Calculations on Sr5CrN5 (space group C2/m) with DFT (r2SCAN) yield a shear modulus μ of 27.3 GPa, an elastic modulus of 68.9 GPa, a Poisson's ratio ν of 0.26, a ρ of 3.96 g/cm³, a bulk modulus B of 47.5 GPa and a universal anisotropic index of 0.76. With r2SCAN with HSE06's shift, we obtain for non-crystalline Te-Si-As (23 at.% Si and 17 at.% As, balance Te) (remark: a learned potential made the glass) a refractive index at 1550 nm of 3.342. Calculations on orthorhombic PbZrO3 with r2SCAN with spin–orbit coupling yield a spin splitting of the valence band of 0.00 meV, a linear spin-splitting coefficient for holes of 0.00 eV Å, a conduction-band spin splitting Δc of 0.00 meV and a spin-splitting coefficient αCB of 0.00 eV Å. Calculations on Cs7TaP4 (space group Pmn21) with r2SCAN+rVV10 yield an energy above the ground-state hull of 0.0 meV per atom, a cohesive energy of 2.93 eV atom⁻¹, a ρ of 4.54 g/cm³ and a formation energy per atom including spin-orbit coupling of -0.595 eV atom⁻¹. Calculations on a neutral missing palladium atom (v_Pd) (site 2 of 3) in MoPd5 (space group Cmmm) (36-atom simulation cell) with hybrid DFT (HSE06) yield a density of states within about 0.4 eV of the Fermi energy of 0.615 states/eV per atom. Calculations on Li3Mg5PbBi3 (space group R3m) with DFT (r2SCAN) yield a K0 of 36 GPa. Calculations on a neutral missing tellurium atom (v_Te) (8-fold site) in PuTe2 (space group P4/nmm) (24-atom simulation cell, Te-rich chemical potentials) with DFT-PBEsol yield a defect formation energy of 0.46 eV. Calculations on Hf4In2CP (space group P-3m1) with DFT (r2SCAN) yield an average interband contribution to Im(ε) in the 800–2500 nm range of 27. Calculations on PdPt14As (space group Amm2) with DFT (r2SCAN) yield a D(EF) with spin-orbit interaction of 1.04 per eV per atom. With r2SCAN+D4, we obtain for a sheet of Po3Bi2 (space group R-3m) (3 layers) a cleaving energy of 0.34 J/m². With DFT (r2SCAN), we obtain for SrPdO3 (space group R-3c) a ΔE(VB1–VB2) of 0.16 eV. With HSE06 with spin–orbit coupling, we obtain for p-type transport in Ba3Hf2TiO9 (space group P-3m1) a peak thermoelectric power factor per relaxation time at 300 K of 36 ×10¹⁰ W/(m K² s), a peak thermoelectric power factor per relaxation time at 600 K of 61 ×10¹⁰ W/(m K² s) and a peak thermoelectric power factor per relaxation time at 900 K of 76 ×10¹⁰ W/(m K² s). With r2SCAN+rVV10, we obtain for non-crystalline IGZO (Zn:In:Ga = 43:33:24) (remark: a learned potential made the glass) a harmonic phonon specific heat at 500 K of 0.501 kJ/(kg K) and a harmonic phonon specific heat at 600 K of 0.515 kJ/(kg K). With DFT (r2SCAN), we obtain for Nb5B6 (space group Cmmm) (T = 600 K) a cutoff frequency for 50% of the phonon heat transport of 164 cm-1 and a cutoff frequency for 90% of the phonon heat transport of 218 cm-1. Calculations on TlBa2Cu2CmO7 (space group Pmm2) with DFT (r2SCAN) yield a ΔEf of -2.01 eV atom⁻¹. Calculations on Li2Ce2O2TeSe (space group P4mm) with DFT (r2SCAN) yield an effective density of states in the valence band at 300 K of 6.5e+20 cm⁻³, an energy offset ΔE to the next same-spin valence band of 0.08 eV and a splitting between the highest spin-up and highest spin-down valence states of 1.61 eV. With DFT (r2SCAN), we obtain for LiCeSn2 (space group Cmcm) a Ce 5d electron count per atom (filled states) of 2.1, an occupied Ce 5d band centre relative to EF of -2.11 eV, a Ce 4f electron count per atom (filled states) of 1.2, an occupied Ce 4f band centre relative to EF of -0.66 eV, a Sn 5s electron count per atom (filled states) of 1.4 and an occupied Sn 5s band centre relative to EF of -7.62 eV. Calculations on gallium-site carbon neighboring a missing nitrogen atom (C_Ga–v_N) in GaN with hybrid DFT (HSE06) (remark: C_Ga–v_N can rearrange into a lower defect) yield an association energy (C_Ga^• + v_N^••• ⇌ (C_Ga-v_N)^••••, isolated defects minus complex) of 1.16 eV, an association energy (C_Ga^• + v_N^• ⇌ (C_Ga-v_N)^••, isolated defects minus complex) of 1.06 eV, an association energy (C_Ga^• + v_N^× ⇌ (C_Ga-v_N)^•, isolated defects minus complex) of 1.83 eV and an association energy (C_Ga^• + v_N′ ⇌ (C_Ga-v_N)^×, isolated defects minus complex) of 1.84 eV. Calculations on CrV3P4 (space group Pm) with PET-MAD-S 1.6 (machine-learned potential) yield a V/N of 12.9 Å3/atom. Calculations on NbTe3 (space group Cmcm) with DFT (r2SCAN) yield a Drude plasma frequency in the a direction of 4.3 eV, an ωp (E ∥ b) of 1.2 eV and a plasma energy along the c axis of 2.8 eV. With DFT (r2SCAN), we obtain for Li4Ca2MgSi2N6 (space group C2/m) an abs(CQ) for Ca of 1.53 MHz, a highest Ca NQR frequency of 0.321 MHz, an EFG tensor eigenvalue Vzz for Mg of 4.50 ×10²¹ V/m², a quadrupole asymmetry parameter for magnesium of 0.18, an abs(CQ) for Mg of 21.6 MHz and a highest Mg NQR frequency of 6.45 MHz. With r2SCAN+rVV10, we obtain for I4/mmm In(001) on Pbam Ru5Si3(010) a work of separation of 2.34 J/m², a minimum distance across the interface d_min of 2.58 Å and a Φ(In) − Φ(Ru5Si3) of -0.682 eV. Calculations on In4AsP3 (space group Amm2) with r2SCAN+rVV10 yield an average In vibrational frequency ωav of 122 cm-1, an average As vibrational frequency ωav of 181 cm-1 and an average P vibrational frequency ωav of 289 cm-1. Calculations on RbAg2FeV2O8 (space group P-3) with r2SCAN+U yield a hole effective mass mh* in the (001) plane of 3.2 mₑ and a c-axis hole effective mass of 26 mₑ. Calculations on SrRuTaO6 (space group P312) with DFT (r2SCAN) yield an absolute value of the spin moment μS at the Ru site (SOC included) of 1.61 Bohr magnetons. With DFT (r2SCAN), we obtain for CoSi (space group C2/m) a Fermi-level density of states of 0.36 per eV per atom. Calculations on CuSi2O5 (space group Pnma) with hybrid DFT (HSE06) yield a ΔE vs. competing phases of 8 meV per atom. Calculations on Sr2PtGa2 (space group C2/m) with DFT (r2SCAN) yield a Pt 5d electron count per atom (filled states) of 9.2, an occupied Pt 5d band centre relative to EF of -3.15 eV, a Ga 4s electron count per atom (filled states) of 1.5, an occupied Ga 4s band centre relative to EF of -6.10 eV, a Ga 4p electron count per atom (filled states) of 2.6 and an occupied Ga 4p band centre relative to EF of -1.92 eV. With hybrid DFT (HSE06), we obtain for ScPuS3 (space group Pnma) a calculated direct band gap of 2.36 eV. With DFT (r2SCAN), we obtain for a neutral missing strontium atom (v_Sr) in Sr9Cu2Zn4O14 (space group C2/m) (Wyckoff position 4i (0.19, 0, 0.07), Sr-rich limit) a formation energy of the unrelaxed defect of 8.10 eV. With r2SCAN+rVV10, we obtain for Fm-3m HfO2(110) on P2/c NiWO4(120) a work of separation of 2.03 J/m², a minimum distance across the interface d_min of 1.84 Å and an interface dipole of -1.40 eV. With r2SCAN with HSE06 band edges, we obtain for Zr2Ni on top of SiGe(100) (remark: this method failed its lab check) a Schottky barrier height for electrons of 0.46 eV and a Schottky barrier height for holes of 0.57 eV.